La2Cu3AgAs4 (P-4m2) by r²SCAN => cell volume per atom 19.3 Å³/atom
PrBi2O4I (P4/mmm), neutral oxygen monovacancy (V_O), 32-site supercell by PBEsol => near-Fermi-level density of states (DOS, window half-width ≈ 0.4 eV) 0.790 states/eV per atom, spin polarization near the Fermi level 89.79 %, M_tot per cell 7.646 Bohr magnetons, maximum atom-resolved spin moment 1.778 Bohr magnetons
ScTaRh6 (Fm-3m) by r²SCAN => K_0 246 GPa
Cu2BeGeSe4 (I-42m) by r²SCAN => per-axis rms displacement of Cu atoms from equilibrium at 0 K 0.051 Å, per-axis rms displacement of Be atoms from equilibrium at 0 K 0.072 Å, per-axis rms displacement of Ge atoms from equilibrium at 0 K 0.041 Å, per-axis rms displacement of Se atoms from equilibrium at 0 K 0.041 Å
BaPtIn6 (P4/mmm) by r²SCAN => N(E_F) 0.31 per eV per atom
Sr2BiAlSe5 (Cmc21) by r²SCAN shifted to the HSE06 gap + SOC => refractive index along the a axis at 589 nm 3.61, refractive index n along [010] at λ = 589 nm 3.43, n_c(589 nm) 3.35
NbAs(001) [I41md]/RuGe(100) [P213] by r²SCAN+rVV10 => shortest nearest-neighbor distance across the interface 2.58 Å
CuMoC2O4NH5 (P-1) by HSE06 => computed band gap 3.64 eV
Cs2WS4 (Pnma) by r²SCAN and r²SCAN+rVV10 => maximum polar LO phonon wavenumber 494 cm⁻¹
BaMg2PtGa (P4/mmm) by r²SCAN => unscreened intraband plasma energy 2.54 eV, lowest plasmon energy 10.49 eV, opaque-surface solar absorptance α_sol 54 %, fraction of daylight transmitted by a 10-nm-thick film 24 %, width of the photon-energy range with hyperbolic dispersion 0.00 eV, mean ε2 over 800–2500 nm (interband only, no Drude term) 14
Ba8Sr23CaO32 (P4/mmm) by PBE0 => computed band gap 4.64 eV
Ba7Sb4O (C2/m) by r²SCAN+rVV10 => n-type DOS effective mass 1.9 m₀, 300 K effective density of conduction-band states N_C 6.8e+19 cm^-3, energy distance from the lowest conduction band to the next 0.30 eV, effective mass (holes) 2.5 m₀, density of states effective mass of holes 4.9 m₀, N_v at 300 K 2.7e+20 cm^-3